DFT results

| compound | symmetry | theory | result |
|---|---|---|---|
| Ta3Mo2Co | P4/mmm | mBEEF | unit cell volume (Z = 1) 92.47 Å³ |
| Ga1 Ge2 Sb1 | I4̄2d | HSE06 | unit cell volume 418.5 Å³; number of atoms in the cell 16 |
| beryllium zinc telluride (BeZn₂Te₃) | Imm2 | GAM | unit cell volume 342.9 Å³; number of formula units Z 2 |
| Cl4 I1 Li5 | R3̄m | r2SCAN | unit cell volume (hexagonal axes) 566.1 Å³; number of formula units Z 3 |
| C14 ScMn₂ | - | AM05 | unit cell volume 160.1 Å³; number of atoms in the cell 12 |
| 1T-PdSe2 | P-3m1 | AM05 | unit cell volume (Z = 1) 59.38 Å³; volume per atom 19.79 Å³ |
| Mo4 S3 Te5 | Pm | rev-vdW-DF2 | unit cell volume (12 atoms) 283.0 Å³; volume per atom 23.58 Å³ |
| PdGa intermetallic | Pm3̄m | r2SCAN | unit cell volume 29.16 Å³; number of formula units Z 1 |
| AcFeO3 | Imma | r²SCAN+U | unit cell volume 254.0 Å³; number of atoms in the cell 20; volume per atom 12.70 Å³ |
| bismuth titanium oxide (Bi₂Ti₃O₉) | P3c1 | r²SCANh | unit cell volume 352.5 Å³; number of formula units Z 2 |
| L10 AuCu | - | PET-OMAD-S (machine-learned potential) | unit cell volume (2 atoms) 28.37 Å³ |
| Ag₄Cu₃Al intermetallic | Pmm2 | CHGNet 0.3.0 (machine-learned potential) | unit cell volume 123.3 Å³; number of formula units Z 1 |
| Br2 Cl2 Cu1 Rb2 | Cmce | PET-OMat-S (machine-learned potential) | unit cell volume 899.4 Å³; number of formula units Z 4 |
| platinum monogermanide | P6₃/mmc | TPSS | unit cell volume (Z = 2) 68.66 Å³ |
| cubic double perovskite strontium aluminum niobate | - | HSE06 | unit cell volume (40 atoms) 469.2 Å³ |
| rock-salt calcium monotelluride | Fm3̄m | AM05 | unit cell volume 252.4 Å³; number of formula units Z 4 |
| zirconium hafnium niobium nitride (ZrHf₂Nb₂N₅) | Imm2 | PBE | unit cell volume (20 atoms) 228.6 Å³ |
| Ni3Sn2Sb2 | C2/m | LDA | unit cell volume 243.0 Å³; number of atoms in the cell 14 |
| Pd₆Pt₂Zn₃Cd intermetallic | I4mm | PET-OMat-S (machine-learned potential) | unit cell volume (24 atoms) 366.4 Å³ |
| scandium(III) nitride | R3m | r2SCAN | unit cell volume (hexagonal axes) 431.5 Å³; number of atoms in the cell 30 |
| MgPd₂Zn₃ intermetallic | C2/c | r2SCAN | unit cell volume 349.2 Å³; number of formula units Z 4 |
| CuAu-ordered AlGaAs2 | P-4m2 | PBEsol | unit cell volume 91.27 Å³; number of formula units Z 1 |
| Mg2Ir2Ga | I4/mmm | r2SCAN | unit cell volume (10 atoms) 155.0 Å³ |
| As1 Na1 Se2 | R3̄m | vdW-DF-cx | unit cell volume (hexagonal axes, 12 atoms) 284.5 Å³ |
| Ba2SrTi3O9 | Cmmm | r2SCAN | unit cell volume 375.4 Å³; number of atoms in the cell 30 |
| B1 Ba2 C3 N3 | Cm | r2SCAN | unit cell volume (18 atoms) 343.1 Å³ |
| TaFe4Au | F-43m | r2SCAN | unit cell volume 322.3 Å³; number of formula units Z 4 |
| nickel indium oxide (NiIn₂O₄) | Fd3̄m | r2SCAN | unit cell volume 706.8 Å³; number of formula units Z 8 |
| Mn2 S1 Se1 | R3̄m | PBEsol | unit cell volume (hexagonal axes, 12 atoms) 205.1 Å³ |
| manganese tetraboride | Pnnm | HSE06 | unit cell volume 70.94 Å³; number of formula units Z 2 |
| SnIn2Se2Te2 | Imm2 | PBEsol | unit cell volume 393.9 Å³; number of formula units Z 2 |
| Ge5 S1 Se3 Te1 | R3m | HSEsol | unit cell volume (hexagonal axes, 30 atoms) 673.6 Å³ |